Q: What does TM give for Bi3GaAl2Cd3Te3 in Cm, no. 8?
A: The conventional cell volume (24 atoms) is 789.0 Å³.

Task: estimate the r²SCAN result for Bi3InSb4O12 in P1, no. 1.
Answer: unit cell volume (Z = 1) 347.4 Å³ and volume per atom 17.37 Å³

Q: What does SevenNet-l3i5 (machine-learned potential) give for CrWSi4 in F222?
A: The cell volume (Z = 4) is 312.1 Å³.

Q: What does PET-OMat-S (machine-learned potential) give for Mn2HfAs2 in I4/mmm, no. 139?
A: The volume of the unit cell (Z = 2) is 150.3 Å³.

Task: estimate the HSE06 result for Sr3CaMn3TiO12 in Pma2.
Answer: unit cell volume 436.4 Å³ and number of formula units Z 2

Q: What does r²SCAN give for GaFe2C in P6_3/mmc, no. 194 (remark: not the ground state)?
A: The unit cell volume is 84.74 Å³ and the number of atoms in the cell is 8.

Q: What does PBEsol give for AlGaNP in Cm, no. 8?
A: The conventional cell volume is 360.6 Å³ and the number of formula units Z is 6.

Task: estimate the LDA result for NbTa2PS10 in Pmm2, no. 25 (remark: doubtful: the cell's symmetry or starting geometry may have kept it from a lower structure).
Answer: conventional cell volume (Z = 1) 293.1 Å³ and volume per atom 20.93 Å³

Q: What does r2SCAN+rVV10 give for Bi2O6S in C2/c, no. 15?
A: The volume of the conventional unit cell (Z = 4) is 464.8 Å³.

Task: estimate the PBEsol result for Cd2CaO3 in Cmmm, no. 65.
Answer: volume of the unit cell 177.4 Å³, number of formula units Z 2 and volume per atom 14.79 Å³

Q: What does WC give for Au2HfCa in P4/mmm, no. 123?
A: The volume of the conventional unit cell (4 atoms) is 84.85 Å³ and the volume per atom is 21.21 Å³.

Q: What does PBE give for ScLaO3 in P3m1, no. 156?
A: The unit cell volume is 70.89 Å³, the number of atoms in the cell is 5 and the volume per atom is 14.18 Å³.

Task: estimate the SevenNet-l3i5 (machine-learned potential) result for Ir2TaHf in Pm, no. 6.
Answer: unit cell volume 68.77 Å³ and number of formula units Z 1

Task: estimate the GAM result for InAlTe2 in Cm (remark: doubtful: it relaxed to a cell whose proportions differ from the given one's by over 8%).
Answer: unit cell volume 627.2 Å³ and number of formula units Z 4

Q: What does PBEsol give for Ga2MoVHf2 in P-4m2, no. 115?
A: The cell volume is 99.78 Å³ and the number of atoms in the cell is 6.

Task: estimate the r2SCANh result for B3AlNP3 in Amm2, no. 38.
Answer: unit cell volume (Z = 2) 187.1 Å³